First-principles data

compound & space group & functional & remark & magnetic moment [μ_B/atom] \\
\hline
monoclinic LiYFe₂Zr₂N₆ & #8 & r²SCAN & - & 0.00 \\
Ca8In2Bi & Immm & r²SCAN & - & 0.14 \\
tetragonal La₂ThV₂N₆ & #139 & GGA-PBEsol & - & 0.00 \\
tetragonal MoFe₂ScN & #123 & LDA & not the ground state & 0.76 \\
TaVPd2 & P4mm & LAK & - & 0.20 \\
monoclinic HfVO₄ & #12 & r²SCAN & the magnetic order is undecided & 0.00 \\
triclinic V₂P₄S₁₃ & #2 & r2SCAN+rVV10 & - & 0.00 \\
trigonal Rh₃CoGa₂ & #164 & LDA & - & 0.45 \\
monoclinic Na₃TiV₃O₈ & #12 & r2SCAN+U & - & 0.13 \\
Eu2PdGe & Amm2 & r²SCAN & - & 3.55 \\
orthorhombic CeP₅O₁₄ (cerium pentaphosphate) & #53 & r2SCAN+U & - & 0.05 \\
orthorhombic Ba₄FeTaO₈ & #65 & r2SCAN+U & - & 0.00 \\
tetragonal NaPuW₂O₈ & #82 & r2SCAN+U & - & 0.42 \\
β-Sr₂VO₄ & - & r2SCAN+U & - & 0.00 \\
tetragonal Mn₂GaGe & #107 & r²SCAN & - & 0.01 \\
Ni3Ag2Cu2 & I4mm & GGA-PBEsol & - & 0.11 \\